Simulation summary

Te2O3F2 [P-1], holes | r2SCAN + SOC | Seebeck coefficient at 300 K and a carrier concentration of 1e+18 cm⁻³: 679 μV/K | Seebeck coefficient at 300 K and a carrier concentration of 1e+19 cm⁻³: 482 μV/K | Seebeck coefficient at 300 K and a carrier concentration of 1e+20 cm⁻³: 292 μV/K | Seebeck coefficient at 300 K and a carrier concentration of 1e+21 cm⁻³: 124 μV/K